## MgAu2F8 (P21/c), F vacancy, site 4e at 0.43 0.7 0.28
r2SCAN with HSE06 band edges results
(+/0) CTL above the VBM: 1.40 eV
(+/0) CTL below the CBM: 2.78 eV
(0/-) CTL above the VBM: 3.71 eV
(0/-) CTL below the CBM: 0.47 eV

## tetragonal SrTiN2 (P4/nmm), H(i) center
DD-RSH-CAM results
remark: further charges may be stable
(+/-) CTL above the VBM: 2.28 eV
(+/-) CTL below the CBM: 0.06 eV

## triclinic Ba(PF6)F (P-1), Y(Ba) center
HSE06 results
(+/-) CTL above the VBM: 5.64 eV
(+/-) CTL below the CBM: 3.05 eV

## tetragonal Sr2GaNbO6 (I4/m), Fe(Nb) center
HSE06 results
remark: further charges may be stable
(2+/0) CTL above the VBM: 0.43 eV
(2+/0) CTL below the CBM: 4.53 eV
(0/-) CTL above the VBM: 1.39 eV
(0/-) CTL below the CBM: 3.57 eV
(-/2-) CTL above the VBM: 1.45 eV
(-/2-) CTL below the CBM: 3.51 eV

## trigonal Mg4Nb2O9 (P-3c1), Nb(Mg) center, 4d (1/3, 2/3, z) with z = 0.31
HSE06 results
(0/-) CTL above the VBM: 4.43 eV
(0/-) CTL below the CBM: 0.85 eV
(-/2-) CTL above the VBM: 5.07 eV
(-/2-) CTL below the CBM: 0.21 eV

## orthorhombic Ga2AlN3 (Imm2), O(N) center, Wyckoff position 4d (0, 0.16, 0.76)
HSE06 results
(+/0) CTL above the VBM: 3.73 eV
(+/0) CTL below the CBM: 0.04 eV

## α-V2O5 (Pmmn), Ti(V) center
r2SCAN+rVV10 with HSE06 band edges results
(2+/+) CTL above the VBM: 1.25 eV
(+/-) CTL above the VBM: 1.53 eV
(+/-) CTL below the CBM: 1.73 eV

## monoclinic Ca3ZrSi2O9 (P21/c), F(O) center, reduced coordinates (0.34, 0.61, 0.02), position 4e
HSE06 results
(+/0) CTL above the VBM: 5.34 eV
(+/0) CTL below the CBM: 0.99 eV
(0/-) CTL above the VBM: 6.14 eV
(0/-) CTL below the CBM: 0.20 eV

## orthorhombic SbO(AsO4) (P212121), As(Sb) center
HSE06 results
(2+/+) CTL above the VBM: 0.19 eV
(2+/+) CTL below the CBM: 3.78 eV
(+/0) CTL above the VBM: 0.62 eV
(+/0) CTL below the CBM: 3.35 eV

## beta-AgBiSe2, Bi(Ag) center
r2SCAN with HSE06 band edges results
remark: further charges may be stable
(2+/+) CTL above the VBM: 0.72 eV
(2+/+) CTL below the CBM: 0.00 eV
(+/0) CTL above the VBM: 0.72 eV
(+/0) CTL below the CBM: 0.00 eV

## tetragonal GeO2, C(O) center
r2SCAN with HSE06 band edges results
remark: further charges may be stable
(0/-) CTL above the VBM: 2.20 eV
(0/-) CTL below the CBM: 1.53 eV

## monoclinic LaBi3Se6 (P21/m), F(Se) center, reduced coordinates (0.97, 0.25, 0.11), position 2e
r2SCAN+rVV10 with HSE06 band edges results
remark: further charges may be stable
(+/-) CTL above the VBM: 1.28 eV
(+/-) CTL below the CBM: 0.29 eV

## monoclinic HfO2 (P21/c), O(i)-Si(Hf)
HSE06 results
remark: some electrons of Si_Hf–O_i(-4) may be the host's own; Si_Hf–O_i(-4) may not be converged
(2-/4-) CTL above the VBM: 5.34 eV
(2-/4-) CTL below the CBM: 0.34 eV

## orthorhombic MgCd3O4 (Pmmm), Vac(O) center, reduced coordinates (0, 0.5, 0), position 1e
r2SCAN with HSE06 band edges results
remark: further charges may be stable
(2+/+) CTL above the VBM: 1.27 eV
(2+/+) CTL below the CBM: 0.01 eV
(+/0) CTL below the CBM: 0.00 eV

## orthorhombic InS (Pnnm), Vac(S) center
HSE06 results
(2+/0) CTL above the VBM: 1.23 eV
(2+/0) CTL below the CBM: 0.97 eV
(0/-) CTL above the VBM: 1.77 eV
(0/-) CTL below the CBM: 0.43 eV
(-/2-) CTL above the VBM: 1.96 eV
(-/2-) CTL below the CBM: 0.24 eV

## trigonal CaMg2Bi2 (P-3m1), Fe(Mg) center
HSE06 results
(0/-) CTL above the VBM: 0.73 eV
(0/-) CTL below the CBM: 0.39 eV